First-principles data

Task: estimate the r²SCAN result for HfRu2IrB [P4/mmm].
Answer: optical absorption per unit volume of a small spherical particle in water between 400 and 700 nm 5.4 μm²/μm³ and optical absorption per unit volume of a small spherical particle in water between 700 and 1350 nm 5.1 μm²/μm³

Task: estimate the r²SCAN result for the (111) surface plane of LiTl2InF6 (lithium thallium indium fluoride) [No. 225] (remark: perhaps lowered by a distortion).
Answer: E_surf 0.57 J/m2

Task: estimate the r2SCAN with spin–orbit coupling result for n-type carriers in La3RhO6 (lanthanum rhodium oxide) [No. 148] (remark: The electrons are so heavy that they may hop rather than move in bands, which the calculation assumes).
Answer: absolute Seebeck coefficient S(T = 600 K) at doping level N = 1e+18 cm⁻³ -812 uV/K, absolute Seebeck coefficient S(T = 600 K) at doping level N = 1e+19 cm⁻³ -614 uV/K, absolute Seebeck coefficient S(T = 600 K) at doping level N = 1e+20 cm⁻³ -415 uV/K and absolute Seebeck coefficient S(T = 600 K) at doping level N = 1e+21 cm⁻³ -212 uV/K

Q: What does r2SCAN+rVV10 give for I-42d ZnGeP2 (110) covered by P-4m2 InGaSb2 (100) [zincblende (110)]?
A: The W_sep is 0.89 J/m2, the minimum atom–atom distance between film and substrate is 2.55 angstrom and the interface dipole potential is -0.70 eV.

Task: estimate the r²SCAN result for ScHfRhCu intermetallic [No. 216].
Answer: reflectance (λ = 450 nm) 29 %, reflectance (λ = 550 nm) 41 %, reflectance (λ = 633 nm) 42 % and reflectance (λ = 650 nm) 45 %

Task: estimate the r²SCAN result for Mg2IrIn intermetallic [No. 194].
Answer: density of states at the Fermi level with spin-orbit coupling 0.41 per eV per atom

Q: What does r²SCAN give for Ti2MnCo9 intermetallic [No. 160]?
A: The plasma frequency is 2.89 eV, the Fermi-surface rms average of v_F is 2.58 ×10⁵ m/s, the bulk resistivity × electron mean free path is 19.4 ×10⁻¹⁶ Ω m², the lowest free-carrier plasma energy is 2.42 eV, the largest principal plasma frequency is 3.10 eV and the electrical resistivity times electron mean free path (ρ·λ) for transport along the best axis is 17.1 ×10⁻¹⁶ Ω m².

Q: What does r²SCAN give for LaCuSn2 [Cmcm]?
A: The ρ_calc is 7.47 g/cm³.

Q: What does HSE give for MgInBi intermetallic [No. 216]?
A: The calculated bandgap energy is 0.07 eV.

Q: What does r²SCAN give for Ba3CuTa2O9 (barium copper tantalum oxide) [No. 12]?
A: The n-type DOS effective mass is 6.8 m_0, the electron effective density of states (Nc) at 300 K is 4.5e+20 cm^-3, the splitting between the lowest CB and the next like-spin CB is 2.02 eV, the effective mass of a hole (m*_h) is 1.5 m_0, the hole density-of-states effective mass is 4.8 m_0 and the N_V (300 K) is 2.6e+20 cm^-3.

Q: What does HSE06 with spin–orbit coupling give for holes in ThCN [C2/m]?
A: The absolute Seebeck coefficient S(T = 300 K) at doping level N = 1e+18 cm⁻³ is 620 uV/K, the absolute Seebeck coefficient S(T = 300 K) at doping level N = 1e+19 cm⁻³ is 422 uV/K, the absolute Seebeck coefficient S(T = 300 K) at doping level N = 1e+20 cm⁻³ is 224 uV/K and the absolute Seebeck coefficient S(T = 300 K) at doping level N = 1e+21 cm⁻³ is 51 uV/K.

Q: What does r²SCAN give for HfPtZn2 intermetallic [No. 63]?
A: The E_f is -0.59 eV per atom.

Task: estimate the r²SCAN result for TiHf3C2As2 [No. 156].
Answer: density of states at the Fermi level with spin-orbit coupling 0.53 per eV per atom

Q: What does GGA-PBEsol give for WN [P63mc]?
A: The density of states within about 0.2 eV of the Fermi energy is 0.685 states/eV per atom, the Fermi-surface average of v_F is 3.985 10⁵ m/s, the direction-averaged Drude plasma frequency is 5.467 eV, the unscreened plasma energy in the basal plane is 4.806 eV, the Drude plasma energy ħω_p along the c axis is 6.593 eV and the orientationally averaged ρλ figure of merit is 7.834 10⁻¹⁶ Ω m².

Task: estimate the r2SCAN+rVV10 result for Tl3Dy2AcTe6 (thallium dysprosium actinium telluride) [No. 12] (remark: 4f levels left out).
Answer: E_above_hull 18 meV/atom, ρ_calc 7.46 g/cm³ and formation energy per atom including spin-orbit coupling -1.215 eV per atom

Q: What does r2SCAN+rVV10 shifted to the HSE06 gap give for C11H8ClN5O7 [No. 2]?
A: The index of refraction at 589 nm along a principal axis tilted 17° from a is 1.82, the principal refractive index at 589 nm (34° from b) is 2.01 and the refractive index at 589 nm at 39° to the c axis is 2.31.